Computed values

| Compound | Space group | System | Method | Result |
|---|---|---|---|---|
| InScN2 | P-4m2 | - | PET-OMAD-S (machine-learned potential) | lowest zone-centre optic mode frequency (negative when imaginary) 154.8 1/cm; orientation-averaged phonon thermal conductivity at 300 K 56.05 W/(m K); κL perpendicular to c at 300 K 65.70 W/(m K); c-axis phonon thermal conductivity κph at T = 300 K 36.77 W/(m K); average lattice thermal conductivity of the isotopically pure crystal at 300 K 56.34 W/(m K) |
| OsO2 | P4_2/mnm | +3% (001) biaxial strain, out-of-plane dimension fixed | GGA-PBEsol | lowest zone-centre optic mode frequency (negative when imaginary) 150.6 1/cm |
| HfZr2N3 | I4/mmm | - | MACE-MPA-0 (machine-learned potential) | lowest zone-centre optic mode frequency (negative when imaginary) 106.6 1/cm |
| TiWMoNi | F-43m | - | MACE-MPA-0 (machine-learned potential) | lowest zone-centre optic mode frequency (negative when imaginary) 121.8 1/cm |